HSE06 run on Ga2AlTe3 in C2/m finished: calculated bandgap in the monolayer limit = 2.29 eV
vdW-DF run on Al2CO in R-3m finished: average volume per atom = 10 Å³ per atom
r²SCAN run on Cr3AlB4 in Pmmm (remark: may be too low, without LO-TO splitting) finished: largest phonon frequency in the Brillouin zone = 948 cm⁻¹
r2SCAN+rVV10 run on amorphous Hf0.92Si0.08O2 (remark: a learned potential made the glass) finished: Cahill-Pohl minimum thermal conductivity at 300 K = 0.92 W/mK, high-temperature amorphous limit of thermal conductivity (Cahill–Pohl) = 1.0 W/mK, P-wave velocity V_P = 4.81 km/s, S-wave velocity = 2.50 km/s
r2SCAN+rVV10 shifted to the HSE06 gap run on Y2GeCl8 in C2/m finished: refractive index at 37° from [001] at a wavelength of 589 nm = 1.95, refractive index along the b axis at 589 nm = 2.08, n(589 nm) at 40° from the a axis = 2.09
r2SCAN+rVV10 run on InSbSeS2 in P21/m finished: In-site V_zz = -17.7 ×10²¹ V/m², (V_xx − V_yy)/V_zz at the In site = 0.35, absolute value of the nuclear quadrupole coupling constant of indium = 330 MHz, frequency of the uppermost In NQR line = 54.4 MHz, Sb-site V_zz = 20.0 ×10²¹ V/m², (V_xx − V_yy)/V_zz at the Sb site = 0.92
rVV10 run on SiSe2F5 in C2/m, [100]–[010] shear strain: +2.25% (remark: without LO-TO splitting) finished: ω_max(Γ) = 780 cm⁻¹
r2SCAN with spin–orbit coupling run on K2PbCl4F2 in C2/m finished: hole-band spin splitting = 0.00 meV, spin-splitting parameter α of the valence band = 0.00 eV Å, spin splitting of the conduction band = 0.00 meV, conduction-band spin-splitting coefficient α = 0.00 eV Å